Computed values

Pm-3m YPt3(111) on P-6m2 WC(11-20)
functional: r²SCAN+rVV10
work of separation: 4.80 J/m²
shortest distance across: 2.20 Å
contact potential: -0.436 eV

Sr-In-Ga compound Sr₃In₃Ga₂ (space group Cmcm, #63)
functional: r2SCAN meta-GGA
nearest neighbours (In–Ga): 2.83 Å
nearest neighbours (Sr–Ga): 3.38 Å
nearest neighbours (Sr–In): 3.38 Å